First-principles data

monoclinic C₆H₁₆Cl₄CoN₂ (C2/c, No. 15) | r2SCAN+rVV10 | net magnetic moment 3.00 μB/formula unit
hexagonal NbV₂C (P6₃/mmc, No. 194) | DFT (r2SCAN) | net magnetic moment 0.00 μB/formula unit
KRh2O4 (Pm) | DFT (r2SCAN) | net magnetic moment 0.00 μB/formula unit
monoclinic cadmium metaarsenate (CdAs₂O₆) (C2/m, No. 12) | r2SCAN+rVV10 | net magnetic moment 0.00 μB/formula unit
K4Na2MnCl8 (I4/mmm) | DFT-PBEsol (remark: another spin order may be lower) | net magnetic moment 5.00 μB/formula unit
tetragonal VCr₂ (I4/mmm, No. 139) | DFT (r2SCAN) | net magnetic moment 0.00 μB/formula unit
orthorhombic RhCuAl₂ (Cmme, No. 67) | DFT (r2SCAN) | net magnetic moment 0.00 μB/formula unit
cubic Ba₂SnGeO₆ (Fm3̄m, No. 225) | DFT (r2SCAN) | net magnetic moment 0.00 μB/formula unit
monoclinic LaCo₂F₇ (P2₁, No. 4) | r2SCAN+U | net magnetic moment 0.00 μB/formula unit
orthorhombic NaCdAs (Pnma, No. 62) | r2SCAN+rVV10 | net magnetic moment 0.00 μB/formula unit
Ag5Nb8O24 (P222) | DFT (r2SCAN) (remark: the magnetic order is undecided) | net magnetic moment 3.00 μB/formula unit
Rb2MnI6O18 (R-3) | PBE+U (remark: another spin order may be lower) | net magnetic moment 3.00 μB/formula unit
RbCa2PuCl8 (P2/m) | r2SCAN+rVV10 | net magnetic moment 5.00 μB/formula unit
tetragonal SrMn₂ScAsO₃ (I4mm, No. 107) | DFT (r2SCAN) | net magnetic moment 0.00 μB/formula unit
tetragonal Ru₃CoNi₄ (P4/mmm, No. 123) | DFT-PBEsol (remark: another spin order may be lower) | net magnetic moment 2.59 μB/formula unit
cubic Ca₄₈HfGe₇O₆₄ (Fm3̄m, No. 225) | DFT (r2SCAN) | net magnetic moment 0.00 μB/formula unit
monoclinic Ca₂N₂At (C2/c, No. 15) | DFT (r2SCAN) | net magnetic moment 0.00 μB/formula unit
LiMgInSn (P4mm) | DFT-PBEsol | net magnetic moment 0.00 μB/formula unit
Fe4Zn3 (I4/mmm) | DFT (r2SCAN) (remark: other calculations of this phase find no net moment) | net magnetic moment 10.42 μB/formula unit
tetragonal YAlSi (I4₁md, No. 109) | DFT (r2SCAN) | net magnetic moment 0.00 μB/formula unit
tetragonal Ni₈Cd (I4/mmm, No. 139) | DFT-PBEsol (remark: another spin order may be lower) | net magnetic moment 3.84 μB/formula unit
orthorhombic Co₇Ni (Immm, No. 71) | DFT (r2SCAN) (remark: another spin order may be lower) | net magnetic moment 13.65 μB/formula unit
tetragonal AgIn₅Se₈ (P4̄2m, No. 111) | r2SCAN+rVV10 | net magnetic moment 0.00 μB/formula unit
ZnGa2As3H3Se (Cmc21) | DFT (r2SCAN) | net magnetic moment 0.00 μB/formula unit